DFT results

formula, space group, functional, result
Co4Si2BP, P1, r2SCAN, cell volume (Z = 1) 78.88 Å³
BaV4O9, Pmmn, r2SCAN, cell volume (Z = 2) 335.0 Å³